Calculated properties

At the r2SCAN+rVV10 level, non-crystalline SiYMgON (32.1 at.% Si, 5.6 at.% Y, 2.4 at.% Mg, 30 at.% O and 30 at.% N) (remark: a learned potential made the glass) shows a dielectric constant (electronic part) of 3.40 and a zero-frequency dielectric constant of 8.98.
At the r²SCAN level, the (110) surface of PdNi3 (space group P4/mmm) (7.3 Å film) shows an E_vac − EF of 4.88 eV.